Within r2SCAN+U, CaMg14CoO16 [P4/mmm] is found to have an rms atomic displacement of calcium per Cartesian direction at 0 K of 0.039 Å, an rms atomic displacement of magnesium per Cartesian direction at 0 K of 0.048 Å, an rms atomic displacement of cobalt per Cartesian direction at 0 K of 0.038 Å and an rms atomic displacement of oxygen per Cartesian direction at 0 K of 0.052 Å.
hexagonal La3MnGaS7 [P63] was studied in r2SCAN, where its rms atomic displacement of lanthanum per Cartesian direction at 0 K equals 0.038 Å, its rms atomic displacement of manganese per Cartesian direction at 0 K equals 0.050 Å, its rms atomic displacement of gallium per Cartesian direction at 0 K equals 0.043 Å and its rms atomic displacement of sulfur per Cartesian direction at 0 K equals 0.053 Å.
tetragonal AlCrSbO6 [P42nm] was studied in r2SCAN+U, where its rms atomic displacement of aluminum per Cartesian direction at 0 K equals 0.043 Å, its rms atomic displacement of chromium per Cartesian direction at 0 K equals 0.034 Å, its rms atomic displacement of antimony per Cartesian direction at 0 K equals 0.028 Å and its rms atomic displacement of oxygen per Cartesian direction at 0 K equals 0.051 Å.
Within r2SCAN+rVV10, trigonal CaMg5Sb4 [P-3m1] is found to have an rms atomic displacement of calcium per Cartesian direction at 0 K of 0.056 Å, an rms atomic displacement of magnesium per Cartesian direction at 0 K of 0.064 Å and an rms atomic displacement of antimony per Cartesian direction at 0 K of 0.041 Å.
tetragonal Ba2OTe [P4/nmm] was studied in r2SCAN+rVV10, where its rms atomic displacement of barium per Cartesian direction at 0 K equals 0.041 Å, its rms atomic displacement of oxygen per Cartesian direction at 0 K equals 0.065 Å and its rms atomic displacement of tellurium per Cartesian direction at 0 K equals 0.043 Å.
Within r2SCAN, orthorhombic CaCuO2 [Cmmm] is found to have an rms atomic displacement of calcium per Cartesian direction at 0 K of 0.048 Å, an rms atomic displacement of copper per Cartesian direction at 0 K of 0.040 Å and an rms atomic displacement of oxygen per Cartesian direction at 0 K of 0.059 Å.
tetragonal TiPd4Al5 [P4/mmm] was studied in r2SCAN, where its rms atomic displacement of titanium per Cartesian direction at 0 K equals 0.043 Å, its rms atomic displacement of palladium per Cartesian direction at 0 K equals 0.040 Å and its rms atomic displacement of aluminum per Cartesian direction at 0 K equals 0.051 Å.
ZrRhP [Pnma] was studied in r2SCAN, where its rms atomic displacement of zirconium per Cartesian direction at 0 K equals 0.033 Å, its rms atomic displacement of rhodium per Cartesian direction at 0 K equals 0.034 Å and its rms atomic displacement of phosphorus per Cartesian direction at 0 K equals 0.043 Å.
Within r2SCAN+U, hexagonal Mn3SnO8 [P63mc] is found to have an rms atomic displacement of manganese per Cartesian direction at 0 K of 0.034 Å, an rms atomic displacement of tin per Cartesian direction at 0 K of 0.030 Å and an rms atomic displacement of oxygen per Cartesian direction at 0 K of 0.051 Å.
orthorhombic Pd9Si2 [Pnma] was studied in r2SCAN, where its rms atomic displacement of palladium per Cartesian direction at 0 K equals 0.037 Å and its rms atomic displacement of silicon per Cartesian direction at 0 K equals 0.052 Å.
Within r2SCAN, tetragonal Ru2Al3 [I4/mmm] is found to have an rms atomic displacement of ruthenium per Cartesian direction at 0 K of 0.032 Å and an rms atomic displacement of aluminum per Cartesian direction at 0 K of 0.047 Å.
orthorhombic cobalt(II) sulfate (CoSO4) [Pnma] was studied in r2SCAN+U, where its rms atomic displacement of cobalt per Cartesian direction at 0 K equals 0.044 Å, its rms atomic displacement of sulfur per Cartesian direction at 0 K equals 0.040 Å and its rms atomic displacement of oxygen per Cartesian direction at 0 K equals 0.058 Å.
Within r2SCAN, hexagonal LaAuGe [P63mc] is found to have an rms atomic displacement of lanthanum per Cartesian direction at 0 K of 0.037 Å, an rms atomic displacement of gold per Cartesian direction at 0 K of 0.035 Å and an rms atomic displacement of germanium per Cartesian direction at 0 K of 0.044 Å.
tetragonal Zr5Te4 [I4/m] was studied in r2SCAN, where its rms atomic displacement of zirconium per Cartesian direction at 0 K equals 0.037 Å and its rms atomic displacement of tellurium per Cartesian direction at 0 K equals 0.035 Å.
monoclinic barium selenate (BaSeO4) [P21/c] was studied in r2SCAN, where its rms atomic displacement of barium per Cartesian direction at 0 K equals 0.039 Å, its rms atomic displacement of selenium per Cartesian direction at 0 K equals 0.039 Å and its rms atomic displacement of oxygen per Cartesian direction at 0 K equals 0.069 Å.
Within r2SCAN+U, monoclinic vanadyl selenite (VO(SeO3)) [P21/c] is found to have an rms atomic displacement of vanadium per Cartesian direction at 0 K of 0.040 Å, an rms atomic displacement of selenium per Cartesian direction at 0 K of 0.038 Å and an rms atomic displacement of oxygen per Cartesian direction at 0 K of 0.061 Å.
Within r2SCAN, Ba4Sn3O10 [I4/mmm] is found to have an rms atomic displacement of barium per Cartesian direction at 0 K of 0.035 Å, an rms atomic displacement of tin per Cartesian direction at 0 K of 0.028 Å and an rms atomic displacement of oxygen per Cartesian direction at 0 K of 0.061 Å.
eta-carbide-type Ti3Cu3O was studied in r2SCAN, where its rms atomic displacement of titanium per Cartesian direction at 0 K equals 0.043 Å, its rms atomic displacement of copper per Cartesian direction at 0 K equals 0.042 Å and its rms atomic displacement of oxygen per Cartesian direction at 0 K equals 0.051 Å.
Within r2SCAN+U, CaCrO3 [Pnma] is found to have an rms atomic displacement of calcium per Cartesian direction at 0 K of 0.048 Å, an rms atomic displacement of chromium per Cartesian direction at 0 K of 0.036 Å and an rms atomic displacement of oxygen per Cartesian direction at 0 K of 0.055 Å.
Within r2SCAN, orthorhombic ZnScCrS4 [Imma] is found to have an rms atomic displacement of zinc per Cartesian direction at 0 K of 0.046 Å, an rms atomic displacement of scandium per Cartesian direction at 0 K of 0.047 Å, an rms atomic displacement of chromium per Cartesian direction at 0 K of 0.042 Å and an rms atomic displacement of sulfur per Cartesian direction at 0 K of 0.049 Å.
Within r2SCAN+rVV10, Sr2ZnP2 [Ibam] is found to have an rms atomic displacement of strontium per Cartesian direction at 0 K of 0.044 Å, an rms atomic displacement of zinc per Cartesian direction at 0 K of 0.046 Å and an rms atomic displacement of phosphorus per Cartesian direction at 0 K of 0.053 Å.
SrCu2S2 [Pnma] was studied in r2SCAN, where its rms atomic displacement of strontium per Cartesian direction at 0 K equals 0.043 Å, its rms atomic displacement of copper per Cartesian direction at 0 K equals 0.053 Å and its rms atomic displacement of sulfur per Cartesian direction at 0 K equals 0.051 Å.
Within r2SCAN+rVV10, orthorhombic Rb3AsSe4 [Pnma] is found to have an rms atomic displacement of rubidium per Cartesian direction at 0 K of 0.058 Å, an rms atomic displacement of arsenic per Cartesian direction at 0 K of 0.043 Å and an rms atomic displacement of selenium per Cartesian direction at 0 K of 0.053 Å.
Within r2SCAN, trigonal Sr2ZnMnO2S2 [P3m1] is found to have an rms atomic displacement of strontium per Cartesian direction at 0 K of 0.043 Å, an rms atomic displacement of zinc per Cartesian direction at 0 K of 0.048 Å, an rms atomic displacement of manganese per Cartesian direction at 0 K of 0.049 Å, an rms atomic displacement of oxygen per Cartesian direction at 0 K of 0.059 Å and an rms atomic displacement of sulfur per Cartesian direction at 0 K of 0.053 Å.
Within r2SCAN, cubic potassium magnesium hydride (KMgH3) [Pm-3m] is found to have an rms atomic displacement of potassium per Cartesian direction at 0 K of 0.058 Å, an rms atomic displacement of magnesium per Cartesian direction at 0 K of 0.057 Å and an rms atomic displacement of hydrogen per Cartesian direction at 0 K of 0.147 Å.
orthorhombic FePS [Pmn21] was studied in r2SCAN, where its rms atomic displacement of iron per Cartesian direction at 0 K equals 0.035 Å, its rms atomic displacement of phosphorus per Cartesian direction at 0 K equals 0.042 Å and its rms atomic displacement of sulfur per Cartesian direction at 0 K equals 0.041 Å.
Within r2SCAN+rVV10, monoclinic Cr3MoSe8 [Pm] is found to have an rms atomic displacement of chromium per Cartesian direction at 0 K of 0.041 Å, an rms atomic displacement of molybdenum per Cartesian direction at 0 K of 0.034 Å and an rms atomic displacement of selenium per Cartesian direction at 0 K of 0.040 Å.
trigonal BaCaMg2Si2 [P-3m1] was studied in r2SCAN, where its rms atomic displacement of barium per Cartesian direction at 0 K equals 0.043 Å, its rms atomic displacement of calcium per Cartesian direction at 0 K equals 0.056 Å, its rms atomic displacement of magnesium per Cartesian direction at 0 K equals 0.065 Å and its rms atomic displacement of silicon per Cartesian direction at 0 K equals 0.058 Å.
orthorhombic MnAlSi [Pnma] was studied in r2SCAN, where its rms atomic displacement of manganese per Cartesian direction at 0 K equals 0.035 Å, its rms atomic displacement of aluminum per Cartesian direction at 0 K equals 0.045 Å and its rms atomic displacement of silicon per Cartesian direction at 0 K equals 0.046 Å.
Within r2SCAN+rVV10, Sr2CaBi2 [P-3m1] is found to have an rms atomic displacement of strontium per Cartesian direction at 0 K of 0.048 Å, an rms atomic displacement of calcium per Cartesian direction at 0 K of 0.063 Å and an rms atomic displacement of bismuth per Cartesian direction at 0 K of 0.038 Å.
Within r2SCAN+rVV10, monoclinic Sr2CaSnSe4 [P2/m] is found to have an rms atomic displacement of strontium per Cartesian direction at 0 K of 0.043 Å, an rms atomic displacement of calcium per Cartesian direction at 0 K of 0.053 Å, an rms atomic displacement of tin per Cartesian direction at 0 K of 0.046 Å and an rms atomic displacement of selenium per Cartesian direction at 0 K of 0.045 Å.
Within r2SCAN+rVV10, β-silver cadmium iodide [I-42m] is found to have an rms atomic displacement of silver per Cartesian direction at 0 K of 0.061 Å, an rms atomic displacement of cadmium per Cartesian direction at 0 K of 0.053 Å and an rms atomic displacement of iodine per Cartesian direction at 0 K of 0.051 Å.